HSE06 hybrid DFT gives monoclinic SrLaMnFeO6 (#8) a largest sphere-integrated Fe moment magnitude of 3.96 μB and a largest sphere-integrated Mn moment magnitude of 2.76 μB.

HSE06 hybrid DFT gives trigonal CsYMnCl6 (#149) a largest sphere-integrated Mn moment magnitude of 4.51 μB.

HSE06 hybrid DFT predicts that monoclinic Mg2NiSbO6 (#11) has a largest sphere-integrated Ni moment magnitude of 0.98 μB.

HSE06 hybrid DFT gives rhombohedral KLi6WO6 (#166) a largest sphere-integrated W moment magnitude of 0.46 μB.

HSE06 hybrid DFT gives triclinic BeFe2Br8 (#1) a largest sphere-integrated Fe moment magnitude of 3.88 μB and a largest sphere-integrated Br moment magnitude of 0.18 μB.

HSE06 hybrid DFT predicts that triclinic TiVO3 (#1) has a largest sphere-integrated V moment magnitude of 2.02 μB.

HSE06 hybrid DFT gives monoclinic Cs2Cu2PaS4 (#12) a largest sphere-integrated Pa moment magnitude of 0.91 μB.

HSE06 hybrid DFT gives monoclinic Li3Y2TiS6 (#12) a largest sphere-integrated Ti moment magnitude of 0.81 μB.

HSE06 hybrid DFT gives monoclinic Ba4LaTi5O15 (#12) a largest sphere-integrated Ti moment magnitude of 0.16 μB.

HSE06 hybrid DFT predicts that Pa2IrS6 (P21/c) has a largest sphere-integrated Pa moment magnitude of 0.87 μB.

HSE06 hybrid DFT gives UW3O11 (Pmma) a largest sphere-integrated U moment magnitude of 0.81 μB.

HSE06 hybrid DFT predicts that TlPbMn2Cl8 (P-3) has a largest sphere-integrated Mn moment magnitude of 4.21 μB and a largest sphere-integrated Pb moment magnitude of 0.15 μB.

HSE06 hybrid DFT predicts that Ac3Os2O10 (C2/m) has a largest sphere-integrated Os moment magnitude of 0.84 μB and a largest sphere-integrated O moment magnitude of 0.17 μB.

HSE06 hybrid DFT gives orthorhombic RbC6O2Br4 (#19) a largest sphere-integrated O moment magnitude of 0.13 μB.

HSE06 hybrid DFT gives tetragonal Rb3VCl7 (#127) a largest sphere-integrated V moment magnitude of 0.94 μB.

HSE06 hybrid DFT gives Mn(HF2)2 (Fddd) a largest sphere-integrated Mn moment magnitude of 4.39 μB.

HSE06 hybrid DFT gives monoclinic CuTi2O5 (#15) a largest sphere-integrated Cu moment magnitude of 0.76 μB.

HSE06 hybrid DFT gives monoclinic CrNp2Cl8 (#12) a largest sphere-integrated Np moment magnitude of 3.68 μB and a largest sphere-integrated Cr moment magnitude of 3.46 μB.

HSE06 hybrid DFT predicts that Au(AsF6)2 (P-1) has a largest sphere-integrated Au moment magnitude of 0.64 μB.

HSE06 hybrid DFT predicts that Na3Cr(PO4)2 (C2/m) has a largest sphere-integrated Cr moment magnitude of 2.47 μB.

HSE06 hybrid DFT gives monoclinic NaTiVCl6 (#15) a largest sphere-integrated V moment magnitude of 2.49 μB and a largest sphere-integrated Ti moment magnitude of 0.85 μB.

HSE06 hybrid DFT predicts that trigonal CaScOsO6 (#163) has a largest sphere-integrated Os moment magnitude of 0.45 μB.

HSE06 hybrid DFT gives Ni3(AsO4)2 (P-1) a largest sphere-integrated Ni moment magnitude of 1.73 μB.

HSE06 hybrid DFT gives tetragonal BaCuFeCmO5 (#99) a largest absolute local magnetic moment on Cm (within atomic spheres) of 6.52 μB, a largest sphere-integrated Fe moment magnitude of 3.75 μB, a largest sphere-integrated Cu moment magnitude of 0.68 μB and a largest sphere-integrated O moment magnitude of 0.23 μB.

HSE06 hybrid DFT gives monoclinic MnAl2I2Br6 (#12) a largest sphere-integrated Mn moment magnitude of 4.56 μB.

HSE06 hybrid DFT predicts that triclinic MnCr2VO6 (#1) has a largest sphere-integrated Mn moment magnitude of 4.03 μB, a largest sphere-integrated Cr moment magnitude of 2.45 μB and a largest sphere-integrated V moment magnitude of 0.84 μB.

HSE06 hybrid DFT predicts that monoclinic LaTiOSe2 (#12) has a largest sphere-integrated Ti moment magnitude of 0.80 μB.

HSE06 hybrid DFT gives hexagonal CaRhO3 (#182) a largest sphere-integrated Rh moment magnitude of 0.57 μB and a largest sphere-integrated O moment magnitude of 0.11 μB.

HSE06 hybrid DFT predicts that rhombohedral Fe2(CO3)3 (#146) has a largest sphere-integrated Fe moment magnitude of 4.06 μB.

HSE06 hybrid DFT gives trigonal CsCo4Cl8 (#143) a largest sphere-integrated Co moment magnitude of 2.58 μB.

HSE06 hybrid DFT gives triclinic TlCoMnCl6 (#1) a largest sphere-integrated Mn moment magnitude of 3.80 μB and a largest sphere-integrated Co moment magnitude of 2.67 μB.

HSE06 hybrid DFT gives hexagonal Mn4SiO7 (#173) a largest sphere-integrated Mn moment magnitude of 4.17 μB.